Computed values

Q: What does r2SCAN give for C3 Hf4 O1 (Cmmm)?
A: The density is 12.92 g/cm³, the energy above competing phases is 27 meV/atom, the cohesive energy is 7.93 eV/atom and the states at Fermi level is 0.20 per eV per atom.

Task: estimate the r2SCAN result for Si3N4 (silicon nitride) (P2/m).
Answer: density 2.98 g/cm³, energy above competing phases 55 meV/atom and cohesive energy 5.96 eV/atom
As measured, Si3N4 (hexagonal) has a cohesive energy of 5.93 eV per atom (atomization energy from thermochemical data at 298 K). As measured, Si3N4 (phase not stated) has a density of 3.18 g/cm³ (whiskers).

Q: What does r2SCAN give for KBePO4 (Pna21)?
A: The density is 2.72 g/cm³, the energy above competing phases is -85 meV/atom and the cohesive energy is 5.47 eV/atom.

Q: What does r2SCAN give for Fe2(TeO3)3 (iron(III) tellurite) (Pnma)?
A: The density is 5.72 g/cm³ and the cohesive energy is 4.25 eV/atom.